DFT results

## ScHfSb (P4/nmm)
DFT-r2SCAN results
cell volume V: 137.0 Å³
number of atoms in the cell: 6
volume per atom: 22.83 Å³

## WIrO<sub>4</sub> (P-42<sub>1</sub>m)
CHGNet 0.3.0 (machine-learned potential) results
cell volume V (12 atoms): 138.9 Å³